Computed values

crystal; symmetry; functional; result
hexagonal SnCuCa; P-6m2; DFT-r2SCAN; "cell volume 67.98 Å³; number of atoms in the cell 3"
cubic Sr4NaB3N6; Im-3m; DFT-r2SCAN; "cell volume (Z = 2) 427.8 Å³; volume per atom 15.28 Å³"